Computed values

* NaAgS [F-43m, no. 216]: PBEsol Poisson's ratio (Voigt–Reuss–Hill average) 0.321, polycrystalline P-wave velocity 4.144 km s⁻¹, polycrystalline transverse sound velocity 2.129 km s⁻¹, θ_D from the mean sound velocity 261.8 K